Calculations on KAsN₂ [No. 227] with PET-OMAD-S (machine-learned potential) yield a unit cell volume (32 atoms) of 540.3 Å³. Calculations on Mg₃PN₃ [No. 194] with SCAN yield a unit cell volume of 180.1 Å³, a number of atoms in the cell of 14 and a volume per atom of 12.86 Å³. With r²SCAN, we obtain for HgSrK₂F₆ [No. 14] a unit cell volume (Z = 2) of 360.2 Å³. Calculations on Al₃NbO₁₂P₂ [No. 2] with r²SCAN yield a unit cell volume (Z = 2) of 408.2 Å³ and a volume per atom of 11.34 Å³. Calculations on Co2TiSi [Fm-3m] with r²SCAN yield a unit cell volume of 186.2 Å³ and a number of formula units Z of 4. Calculations on RuIr [P-6m2] with PET-OMAD-S (machine-learned potential) yield a unit cell volume (2 atoms) of 27.31 Å³. Calculations on GaAuZr₂ [No. 123] with PBEsol yield a unit cell volume (Z = 1) of 73.92 Å³. Calculations on cubic ZrO2 [Fm-3m] with r2SCAN+rVV10 yield a unit cell volume of 131.0 Å³, a number of atoms in the cell of 12 and a volume per atom of 10.92 Å³. With r2SCAN+SOC, we obtain for ZnMgGe₂P₄ [No. 82] a unit cell volume of 335.7 Å³ and a number of formula units Z of 2. With PBEsol, we obtain for NiAs-type ScTe a unit cell volume of 98.16 Å³, a number of atoms in the cell of 4 and a volume per atom of 24.54 Å³. Calculations on AgLuTe₂ [No. 113] with r2SCAN+rVV10 yield a unit cell volume of 225.9 Å³ and a number of atoms in the cell of 8. Calculations on Cr₄Na₃O₁₂ [No. 1] with r2SCAN+U yield a unit cell volume (Z = 1) of 272.8 Å³ and a volume per atom of 14.36 Å³. Calculations on Ni₃Sr₂Te₂O₁₂ [No. 5] with r2SCAN+U yield a unit cell volume (38 atoms) of 511.5 Å³. Calculations on GaRh₆Ti₅ [No. 71] with r²SCAN yield a unit cell volume of 348.0 Å³, a number of formula units Z of 2 and a volume per atom of 14.50 Å³. With r²SCAN, we obtain for InCsF₂Cl₂ [No. 123] a unit cell volume (6 atoms) of 153.2 Å³ and a volume per atom of 25.53 Å³. With r2SCAN+rVV10, we obtain for CrFeSe2 [P-4m2] (remark: not the ground state; doubtful) a unit cell volume (4 atoms) of 76.61 Å³ and a volume per atom of 19.15 Å³.